Simulation summary

When Ti4IrAg in P4/mmm, no. 123 is calculated with r2SCAN, the unit cell volume is 97.76 Å³ and the number of formula units Z is 1.
We ran SCAN+rVV10 on SrPbSSe in R3m and found that its unit cell volume (hexagonal axes) is 340.5 Å³, its number of atoms in the cell is 12 and its volume per atom is 28.38 Å³.